First-principles data

r2SCAN run on Al3LaCaO7 [No. 4] finished: volume per atom = 13 Å3/atom
HSE06 run on Sc2Lu2S3O4 [No. 38] finished: volume per atom = 15 Å3/atom
PET-OMAD-S (machine-learned potential) run on BaAgAuSe2 [Cmme] finished: volume per atom = 24 Å3/atom
r2SCAN run on Zn5Pd6Mn [No. 65] finished: volume per atom = 14 Å3/atom
r2SCAN+rVV10 run on YTlFr2Cl6 [No. 225] finished: volume per atom = 36 Å3/atom
MACE-MPA-0 (machine-learned potential) run on Al2Pt2YMg [No. 164] finished: volume per atom = 18 Å3/atom
r2SCAN+SOC run on Hg2GaAl [C2/m] finished: volume per atom = 20 Å3/atom
LDA run on NbTi [No. 227] finished: volume per atom = 17 Å3/atom
r2SCAN+rVV10 run on NbFeTe5 [No. 63] finished: volume per atom = 27 Å3/atom
r2SCAN+rVV10 run on KAcS2 [P4/mmm] finished: volume per atom = 27 Å3/atom
r2SCAN run on CaSiP2O8 [C2/m] finished: volume per atom = 11 Å3/atom
CHGNet 0.3.0 (machine-learned potential) run on B5PAsSb3 [No. 160], ε_biax = +0.75% in the (10-10) plane finished: volume per atom = 16 Å3/atom
r2SCAN run on In12PdY4 [No. 229] finished: volume per atom = 24 Å3/atom
r2SCAN run on Sc2AlGaN4 [Pm], 3 + 3 superlattice finished: volume per atom = 13 Å3/atom
r2SCAN run on Co3FeNb2Sb3 [No. 44] finished: volume per atom = 17 Å3/atom
r2SCAN+rVV10 run on Cu3AsTe4 [Pmn21] finished: volume per atom = 26 Å3/atom
HSE06 run on AuMnS2 [R-3m] (remark: doubtful: it relaxed to a cell whose proportions differ from the given one's by over 8%) finished: volume per atom = 21 Å3/atom
HSEsol run on chalcopyrite cadmium tin arsenide finished: volume per atom = 28 Å3/atom
r2SCAN+rVV10 run on BiIn2O2F5 [Pnma] finished: volume per atom = 14 Å3/atom
r2SCAN+rVV10 run on Pa2SCl8 [No. 12] finished: volume per atom = 34 Å3/atom
r2SCAN run on Ge3HfO8 [No. 65] finished: volume per atom = 10 Å3/atom
r2SCAN run on Na2Cs2OIBr [No. 107] finished: volume per atom = 33 Å3/atom
SevenNet-0+D3(BJ) (machine-learned potential) run on MnAg2SO6 [No. 146] finished: volume per atom = 11 Å3/atom
HSE06 run on MgLi2Si [No. 215] finished: volume per atom = 16 Å3/atom